According to DFT-r2SCAN, monoclinic Ba$_{8}$AlSn$_{2}$ in C2/m has a tin 5p occupation number per atom of 4.3 and a band center ε_5p − E$_{F}$ of occupied Sn states of -1.48 eV.

At the DFT-r2SCAN level, ZrNb3Ga2C2 in P3m1 shows a zirconium 4d occupation number per atom of 3.0, a band center ε_4d − E$_{F}$ of occupied Zr states of -2.90 eV, a niobium 4d occupation number per atom of 4.1, a band center ε_4d − E$_{F}$ of occupied Nb states of -3.18 eV, a gallium 4s occupation number per atom of 1.2 and a band center ε_4s − E$_{F}$ of occupied Ga states of -6.33 eV.

At the DFT-r2SCAN level, tetragonal ZrRhPtGa in I$\bar{4}$m2 shows a zirconium 4d occupation number per atom of 3.0, a band center ε_4d − E$_{F}$ of occupied Zr states of -3.52 eV, a rhodium 4d occupation number per atom of 8.3, a band center ε_4d − E$_{F}$ of occupied Rh states of -3.06 eV, a platinum 5d occupation number per atom of 8.9 and a band center ε_5d − E$_{F}$ of occupied Pt states of -4.37 eV.

According to r²SCAN+U, BaNp(PO4)2 in C2/c has a phosphorus 3p occupation number per atom of 1.0, a centroid of the occupied P 3p PDOS (E$_{VBM}$ = 0) of -5.31 eV, an oxygen 2p occupation number per atom of 5.0 and a centroid of the occupied O 2p PDOS (E$_{VBM}$ = 0) of -2.95 eV.

According to r²SCAN+U, triclinic Cu$_{2}$MnV$_{3}$(PO$_{4}$)$_{6}$ in P1 has a phosphorus 3p occupation number per atom of 1.0, a band center ε_3p − E$_{F}$ of occupied P states of -7.05 eV, an oxygen 2p occupation number per atom of 5.0 and a band center ε_2p − E$_{F}$ of occupied O states of -4.86 eV.

According to r²SCAN+rVV10, rhombohedral KLaNb$_{6}$Cl$_{18}$ in R3 has a potassium 3p occupation number per atom of 6.0, a centroid of the occupied K 3p PDOS (E$_{VBM}$ = 0) of -14.25 eV, a lanthanum 5d occupation number per atom of 1.5, a lanthanum 4f occupation number per atom of 0.2, a centroid of the occupied La 4f PDOS (E$_{VBM}$ = 0) of -3.32 eV and a niobium 4d occupation number per atom of 3.8.

At the DFT-r2SCAN level, La2ZnAl in Pmm2 shows a lanthanum 5d occupation number per atom of 2.5, a band center ε_5d − E$_{F}$ of occupied La states of -1.70 eV, a lanthanum 4f occupation number per atom of 0.2, a band center ε_4f − E$_{F}$ of occupied La states of -0.93 eV, a zinc 3d occupation number per atom of 9.9 and a band center ε_3d − E$_{F}$ of occupied Zn states of -7.07 eV.

According to DFT-r2SCAN, tetragonal ZrTaRu$_{2}$ in P4/mmm has a zirconium 4d occupation number per atom of 2.9, a band center ε_4d − E$_{F}$ of occupied Zr states of -3.53 eV, a tantalum 5d occupation number per atom of 3.7, a band center ε_5d − E$_{F}$ of occupied Ta states of -3.50 eV, a ruthenium 4d occupation number per atom of 7.3 and a band center ε_4d − E$_{F}$ of occupied Ru states of -3.43 eV.

According to DFT-r2SCAN, hexagonal Gd$_{3}$OsAl$_{3}$Ge$_{2}$ in P$\bar{6}$2m has an aluminum 3p occupation number per atom of 2.1, a band center ε_3p − E$_{F}$ of occupied Al states of -3.25 eV, a germanium 4s occupation number per atom of 1.3, a band center ε_4s − E$_{F}$ of occupied Ge states of -8.74 eV, a germanium 4p occupation number per atom of 3.0 and a band center ε_4p − E$_{F}$ of occupied Ge states of -2.54 eV.

At the DFT-r2SCAN level, hexagonal BaLa$_{5}$Sn$_{3}$ in P6$_{3}$/mcm shows a barium 5p occupation number per atom of 5.9, a band center ε_5p − E$_{F}$ of occupied Ba states of -14.43 eV, a lanthanum 5d occupation number per atom of 2.2, a band center ε_5d − E$_{F}$ of occupied La states of -1.49 eV, a lanthanum 4f occupation number per atom of 0.1 and a band center ε_4f − E$_{F}$ of occupied La states of -1.10 eV.

At the r²SCAN+rVV10 level, monoclinic C$_{6}$H$_{16}$Br$_{4}$Cu$_{2}$N$_{2}$ in P2$_{1}$/c shows a carbon 2p occupation number per atom of 2.7, a centroid of the occupied C 2p PDOS (E$_{VBM}$ = 0) of -6.70 eV, a bromine 4p occupation number per atom of 5.6 and a centroid of the occupied Br 4p PDOS (E$_{VBM}$ = 0) of -3.38 eV.

According to DFT-r2SCAN, monoclinic Sr$_{2}$AgMoO$_{6}$ in P2$_{1}$/c has a silver 4d occupation number per atom of 9.4, a centroid of the occupied Ag 4d PDOS (E$_{VBM}$ = 0) of -3.25 eV, a molybdenum 4d occupation number per atom of 3.4, a centroid of the occupied Mo 4d PDOS (E$_{VBM}$ = 0) of -4.74 eV, an oxygen 2p occupation number per atom of 5.0 and a centroid of the occupied O 2p PDOS (E$_{VBM}$ = 0) of -2.70 eV.